Calculated properties

NaC9 in Cmmm, no. 65 was studied in PET-MAD, harmonic (on a structure that the potential relaxed and DFT didn't), where its upper-to-lower edge frequency ratio of the lowest phonon band gap (machine-learning potential, 1 if no gap) equals 1, its zero-point energy from a machine-learned potential equals 127.8 meV/atom, its vibrational contribution to the entropy at T = 298 K (ML potential) equals 103 J/(mol K) and its harmonic phonon heat capacity at 298 K calculated with a machine-learned potential equals 120 J/(mol K).
Within a learned potential, harmonic, on a structure that the potential relaxed and DFT didn't, HfBeGe in P6_3/mmc, no. 194 (element: Ge) is found to have an upper-to-lower edge frequency ratio of the lowest phonon band gap (machine-learning potential, 1 if no gap) of 1.17, a zero-point energy from a machine-learned potential of 53.4 meV/atom, a vibrational contribution to the entropy at T = 298 K (ML potential) of 75.9 J/(mol K), a Ge phonon band center (MLIP) of 210 cm⁻¹ and a single-axis rms vibrational amplitude of germanium at 298 K with a machine learning interatomic potential of 0.061 angstrom.